Simulation summary

## barium iron copper arsenide Ba2Fe6Cu3As7 in Imm2, no. 44
r2SCAN meta-GGA results
conventional cell volume: 693.4 Å³
number of atoms in the cell: 36
volume per atom: 19.26 Å³

## Ti2TaCu6 intermetallic in P6/mmm, no. 191
MS2 results
unit cell volume (9 atoms): 117.5 Å³

## Ti3GeN4O2 in P1
GGA-PBEsol results
conventional cell volume (10 atoms): 159.1 Å³

## AsOPuSn in R-3m, no. 166
r2SCAN+rVV10 results
volume of the conventional unit cell (hexagonal axes, Z = 6): 530.4 Å³
volume per atom: 22.10 Å³

## hafnium zirconium carbide HfZr3C4 in P4/mmm, no. 123
r2SCAN meta-GGA results
unit-cell volume: 103.4 Å³
number of formula units Z: 1
volume per atom: 12.93 Å³

## Ag2AsCuS4 in Aem2, no. 39
MACE-MPA-0 (machine-learned potential) results
unit cell volume: 686.1 Å³
number of formula units Z: 4

## GeO4Ti in Pmn2_1, no. 31
r2SCAN meta-GGA results
volume of the unit cell: 118.4 Å³
number of atoms in the cell: 12

## silver cadmium nitride AgCdN in P6_3/mmc, no. 194
r2SCAN meta-GGA results
unit cell volume: 94.95 Å³
number of atoms in the cell: 6

## fluorite O2Th
r2SCAN meta-GGA results
cell volume: 175.8 Å³
number of atoms in the cell: 12

## silver niobium vanadium sulfide Ag15Nb2V3S20 in P-42m, no. 111
r2SCAN+rVV10 results
cell volume V: 1052 Å³
number of formula units Z: 1

## TiNb intermetallic in Pm-3m, no. 221
MACE-MPA-0 (machine-learned potential) results
volume of the unit cell (Z = 1): 35.20 Å³

## silver iodide AgI in F-43m, no. 216
PET-OMat-S (machine-learned potential) results
unit cell volume (8 atoms): 291.2 Å³

## La2Ni2Zn intermetallic in C2/m, no. 12
HSEsol results
unit-cell volume: 198.0 Å³
number of atoms in the cell: 10

## NbW3 intermetallic in P4/mmm, no. 123
r2SCAN meta-GGA results
unit-cell volume: 65.30 Å³
number of formula units Z: 1

## NpRh3 intermetallic in R-3m, no. 166
MACE-MPA-0 (machine-learned potential) results
unit cell volume (hexagonal axes, Z = 3): 196.0 Å³
volume per atom: 16.34 Å³

## C15 HoRh2
BLYP results
volume of the unit cell (Z = 8): 445.2 Å³

## PoZn in P6_3mc, no. 186
DFT-LDA results
cell volume (Z = 2): 120.7 Å³

## CaCu5 intermetallic in P6/mmm, no. 191
GGA-PBEsol results
unit-cell volume: 87.37 Å³
number of formula units Z: 1

## Ge3O8Si in P3_221, no. 154
HSE06 hybrid DFT results
conventional cell volume: 496.1 Å³
number of formula units Z: 3

## Be3Cd3SSe5 in Cm, no. 8
GGA-PBEsol results
volume of the conventional unit cell: 517.3 Å³
number of atoms in the cell: 24

## strontium tin oxide Sr3SnO4 in Pbcm, no. 57
r2SCAN meta-GGA results
unit cell volume: 552.3 Å³
number of formula units Z: 4
volume per atom: 17.26 Å³

## Rb3KZn2Sn2 intermetallic in Pm, no. 6
r2SCAN meta-GGA results
cell volume V: 307.9 Å³
number of formula units Z: 1

## O2Si in Ima2, no. 46
GGA-PBEsol results
volume of the unit cell (Z = 8): 436.9 Å³

## Ti5Pt intermetallic in P2/m, no. 10
PET-OMAD-S (machine-learned potential) results
unit-cell volume (6 atoms): 95.45 Å³
volume per atom: 15.91 Å³

## cubic perovskite NbO3Sr in Pm-3m, no. 221
GGA-PBEsol results
unit cell volume: 64.74 Å³
number of atoms in the cell: 5

## BrF3Tl4 in Pmmm, no. 47
GGA-PBEsol results
cell volume: 201.0 Å³
number of atoms in the cell: 8

## AlNbAs2Cl2 in P2/m
r2SCAN+rVV10 results
unit cell volume (6 atoms): 125.6 Å³
volume per atom: 20.94 Å³

## Ga2As2Se3Te3 in P2/m
PET-MAD-S 1.6 (machine-learned potential) results
volume of the unit cell: 261.7 Å³
number of formula units Z: 1

## CdGeNa2Se4 in I-42m, no. 121
r2SCAN meta-GGA results
unit cell volume: 390.5 Å³
number of atoms in the cell: 16

## vanadium telluride V5Te4 in I4/m, no. 87
MACE-MPA-0 (machine-learned potential) results
unit cell volume (18 atoms): 375.1 Å³

## GaInSSe in R3m, no. 160
r2SCAN+rVV10 results
unit cell volume (hexagonal axes): 304.2 Å³
number of formula units Z: 3

## Al2As2GaSb in P3m1, no. 156
r2SCAN meta-GGA results
unit-cell volume: 149.7 Å³
number of atoms in the cell: 6